DFT results

We ran r²SCAN+U+rVV10 on tungsten(V) oxytrichloride in P4_2/mnm and found that its unit cell volume is 442.8 Å³ and its number of atoms in the cell is 20.

When Pd2CuZn intermetallic in I4/mmm is calculated with r²SCAN+rVV10, the unit cell volume (16 atoms) is 213.1 Å³.

When the zinc hafnium oxide ZnHfO3 in Amm2 is calculated with r²SCAN, the unit cell volume is 168.3 Å³ and the number of atoms in the cell is 10.

When CaTl2Bi2 intermetallic in P6_3/mmc is calculated with PBEsol, the unit cell volume is 354.7 Å³ and the number of formula units Z is 2.

When MnAu4Ag in P4/mmm is calculated with MACE-MPA-0 (machine-learned potential) (remark: not the ground state), the unit cell volume (6 atoms) is 106.7 Å³ and the volume per atom is 17.78 Å³.

When the magnesium tin titanium oxide Mg2SnTiO6 in Pmm2 is calculated with SevenNet-l3i5+D3(BJ) (machine-learned potential), the unit cell volume is 132.3 Å³, the number of atoms in the cell is 10 and the volume per atom is 13.23 Å³.

When Pd4Ag5 intermetallic in Immm is calculated with PET-MAD-S 1.6 (machine-learned potential), the unit cell volume is 292.0 Å³ and the number of atoms in the cell is 18.

When TaIr7 in Fm-3m is calculated with GFN1-xTB (tight binding), the unit cell volume is 471.2 Å³ and the number of atoms in the cell is 32.